DFT results

| Compound | Symmetry | Method | Result |
|---|---|---|---|
| Au3Li7 | C2/m | HSE06 | volume of the unit cell 309.5 Å³; number of formula units Z 2 |
| Sc-Au-Ga compound ScAuGa | P6̄2m | optPBE-vdW | cell volume 168.7 Å³; number of atoms in the cell 9 |
| Al₅P₃AsSb | R3m | MACE-MPA-0 (machine-learned potential) | unit cell volume (hexagonal axes) 681.3 Å³; number of formula units Z 3 |
| Mo-Fe-Ga compound Mo₃Fe₃Ga₂ | R3̄m | GGA-PBEsol | unit cell volume (hexagonal axes) 312.1 Å³; number of atoms in the cell 24; volume per atom 13.01 Å³ |